Calculated properties

AgF₂ (silver(II) fluoride) [Immm] (biaxially strained by +4.5% in the (010) plane) was studied in DFT-PBEsol, where its DOS near E_F (about ±0.2 eV) equals 0.738 states/eV per atom and its average band velocity magnitude at E_F equals 1.882 10⁵ m/s. Sc₅SiTe₄ [I4/m] (biaxially strained by +3% in the (001) plane) was studied in r2SCAN+D3(BJ)-ATM+SOC, where its DOS near E_F (about ±0.2 eV) equals 0.610 states/eV per atom. CdNaCs₂F₆ [Fm-3m] was studied in rSCAN, where its DOS near E_F (about ±0.2 eV) equals 0.869 states/eV per atom. The (001) surface of Zr2Nb2C3 [C2/m] (16.0 Å film) was studied in MS-PBEl, where its DOS near E_F (about ±0.2 eV) equals 0.496 states/eV per atom. Within DFT-r2SCAN, In₂AgCu₂Pd₃ [R3m] (with the lattice vectors of Pd₃Au₂AgIn₂) is found to have a DOS near E_F (about ±0.2 eV) of 0.373 states/eV per atom. ZrWS₂Se₂ [P3m1] was studied in rev-vdW-DF2, where its DOS near E_F (about ±0.2 eV) equals 0.298 states/eV per atom. Within DFT-r2SCAN, CuAu₂Ti [P4/mmm] is found to have a DOS near E_F (about ±0.2 eV) of 0.484 states/eV per atom, an average band velocity magnitude at E_F of 5.358 10⁵ m/s, a spin polarization around the Fermi energy of 26.40 % and a highest spin magnetic moment among all atomic sites of 0.732 μB. ZnP₂ (zinc diphosphide) [R3m] was studied in rev-vdW-DF2, where its DOS near E_F (about ±0.2 eV) equals 0.325 states/eV per atom and its average band velocity magnitude at E_F equals 9.375 10⁵ m/s. Within TPSS, HfAsP [P4/nmm] is found to have a DOS near E_F (about ±0.2 eV) of 0.344 states/eV per atom. Within DFT-HSE06, V3Cr3Sb2 [R32] (at 5 GPa) (remark: doubtful: the average over energy may be far from the value at the Fermi level itself, and can even change the other way) is found to have a DOS near E_F (about ±0.2 eV) of 0.475 states/eV per atom. The (11-20) surface plane of PdPtSrO₆ [P312] (10.4 Å slab) was studied in DFT-PBEsol, where its DOS near E_F (about ±0.2 eV) equals 0.944 states/eV per atom. Within DFT-r2SCAN, Tl₂PBi [I-42d] is found to have a DOS near E_F (about ±0.2 eV) of 0.092 states/eV per atom.